DFT results

Compound	Space group	Functional	Result
NaCl-type HgTe	-	r²SCAN+D4	unit-cell volume (8 atoms) 222.5 Å³
fcc Ag	-	PET-OMAD-S (machine-learned potential)	cell volume V (4 atoms) 66.40 Å³
CaPdPtGa2	I-4m2	DFT (LDA)	conventional cell volume (Z = 2) 175.9 Å³; volume per atom 17.59 Å³
Fe4Sc4Si3Ge	No. 6	DFT-PBEsol	cell volume 172.8 Å³; number of formula units Z 1
CuKCl2	No. 122	DFT-PBEsol	conventional cell volume 373.6 Å³; number of atoms in the cell 16; volume per atom 23.35 Å³
Hg3Te2Cl2	I213	PBE0-1/3+SOC	unit cell volume 861.0 Å³; number of atoms in the cell 28
Ti2PbCaO6	No. 99	DFT-r2SCAN	unit cell volume (10 atoms) 121.6 Å³
CoICl	No. 24	r²SCAN+U	unit cell volume 404.2 Å³; number of atoms in the cell 12
monoclinic BaBiO3	C2/m	HSEsol	volume of the conventional unit cell (20 atoms) 319.8 Å³
LiRh2In	Fm-3m	HISS	conventional cell volume 232.2 Å³; number of formula units Z 4; volume per atom 14.51 Å³
Bi3SbSe3Te3	No. 160	PBE+D3(BJ)	unit cell volume (hexagonal axes, Z = 3) 906.9 Å³; volume per atom 30.23 Å³
Zr2YNaO6	No. 38	r²SCAN+D3(BJ)	volume of the unit cell 277.0 Å³; number of formula units Z 2; volume per atom 13.85 Å³
IrPt2Zn	P4/mmm	SCAN	unit cell volume (Z = 1) 56.16 Å³; volume per atom 14.04 Å³
rock salt KF	-	PBEsol+D3	unit cell volume 146.2 Å³; number of atoms in the cell 8
WSe3	No. 2	DFT-PBEsol	unit cell volume 360.2 Å³; number of atoms in the cell 16
BiSn2SbSe2S3	No. 8	SG4	volume of the unit cell (Z = 2) 467.2 Å³